DFT results

PBEsol run on NiPd3Au7 [Cm] finished: unit cell volume (22 atoms) = 345.8 Å³
PET-OMAD-S (machine-learned potential) run on Y5Bi4Se [I4/m] finished: conventional cell volume = 577.8 Å³, number of atoms in the cell = 20, volume per atom = 28.89 Å³
r2SCAN+U run on pyrochlore Mn2In2O7 finished: cell volume V = 922.2 Å³, number of atoms in the cell = 88, volume per atom = 10.48 Å³
r2SCAN run on Sr3LaMn2O8 [Amm2] finished: cell volume = 368.5 Å³, number of atoms in the cell = 28
r2SCAN run on Na6HgF12 [R-3] finished: unit cell volume (hexagonal axes) = 790.6 Å³, number of atoms in the cell = 57
r2SCAN run on Y2MgCoC [P4/mmm] finished: cell volume (Z = 1) = 95.50 Å³, volume per atom = 19.10 Å³
r2SCAN+rVV10 run on NpPt4Ag [F-43m] finished: cell volume V (24 atoms) = 423.4 Å³
PBEsol run on Y3Cr5O12 [Ia-3d] finished: conventional cell volume (Z = 8) = 1844 Å³, volume per atom = 11.52 Å³
r2SCAN run on YSc5 [P-62m] finished: unit cell volume = 158.0 Å³, number of formula units Z = 1
vdW-DF2 run on delta-TiH2 [Fm-3m] finished: unit cell volume = 91.80 Å³, number of atoms in the cell = 12
r2SCAN+rVV10 run on MgAl2TeSe3 [P2/m] finished: unit cell volume = 362.0 Å³, number of formula units Z = 2, volume per atom = 25.86 Å³
PET-OMat-S (machine-learned potential) run on BaCaMg4P4 [P2/m] finished: unit-cell volume = 237.3 Å³, number of formula units Z = 1
LDA run on RuAl2 [Fddd] finished: unit cell volume = 321.4 Å³, number of formula units Z = 8
r2SCAN+U run on Mn6O7F5 [P1] finished: volume of the conventional unit cell = 197.6 Å³, number of formula units Z = 1, volume per atom = 10.98 Å³
r2SCAN run on Cu3AuZn3 [P-1] finished: conventional cell volume = 186.2 Å³, number of atoms in the cell = 14
TM run on Ta2WMoN4 [Pmm2] finished: unit cell volume (8 atoms) = 83.78 Å³
PBEsol run on Zn3Hg4STe6 [R3m] finished: unit cell volume (hexagonal axes, Z = 3) = 1278 Å³
r2SCAN run on Ni4N [Pm-3m] finished: volume of the conventional unit cell (5 atoms) = 50.28 Å³
r2SCAN+rVV10 run on Tl2HgSnSe4 [I-42m] finished: unit cell volume (Z = 2) = 446.7 Å³
r2SCAN run on orthorhombic perovskite SrTcO3 [Pnma] finished: unit cell volume = 247.4 Å³, number of atoms in the cell = 20, volume per atom = 12.37 Å³
rev-vdW-DF2 run on FeCl2 [C2/m] (remark: not the ground state) finished: cell volume (6 atoms) = 123.4 Å³
r2SCAN run on ZrIr2Pt [P4/mmm] finished: cell volume = 62.64 Å³, number of atoms in the cell = 4
PBEsol run on TiSiAs [P4/nmm] finished: cell volume V (6 atoms) = 92.04 Å³, volume per atom = 15.34 Å³
SCAN+rVV10 run on YAgTe2 [P3m1] finished: unit-cell volume = 123.8 Å³, number of formula units Z = 1
r2SCAN+rVV10 run on BiFeO [P2/c] finished: unit cell volume = 220.7 Å³, number of atoms in the cell = 12
LDA run on Y2ZrO5 [P-1] finished: unit cell volume = 412.5 Å³, number of formula units Z = 4
PET-MAD-S 1.6 (machine-learned potential) run on Si6C5Ge [R3] finished: cell volume V (hexagonal axes) = 423.9 Å³, number of atoms in the cell = 36
PBEsol run on Mg2C3 [C2/m] finished: cell volume V = 107.7 Å³, number of formula units Z = 2
PET-OMat-S+D3(BJ) (machine-learned potential) run on AgBiO2 [P63/mmc] finished: volume of the unit cell = 147.3 Å³, number of atoms in the cell = 8
PBEsol+D3(BJ) run on AgBC4N4 [P-43m] finished: cell volume V = 180.4 Å³, number of formula units Z = 1, volume per atom = 18.04 Å³
r2SCAN run on ZnSnF4 [C2/c] finished: unit cell volume (24 atoms) = 337.7 Å³
r2SCAN run on LaZrNi2As2 [P-3m1] finished: volume of the unit cell (Z = 1) = 109.4 Å³